First-principles data

Within r2SCAN+rVV10, Ca4Au2Bi5 in P2/m, monoclinic is found to have a reflectance (450 nm) of 55 %, a reflectance (550 nm) of 66 %, a reflectance (633 nm) of 69 % and a reflectance (650 nm) of 70 %.
Ca6Te5 in C2/m, monoclinic (at 300 K) was studied in r2SCAN+rVV10, where its lattice thermal conductivity equals 4.5 W/(m K), its isotopically pure lattice thermal conductivity equals 4.7 W/(m K), its lattice thermal conductivity in 100 nm grains equals 2.7 W/(m K), its lattice thermal diffusivity equals 3.8 mm²/s, its isochoric heat capacity equals 1.19 MJ/(m³ K) and its heat capacity weighted anharmonic linewidth percent of frequency equals 1.3.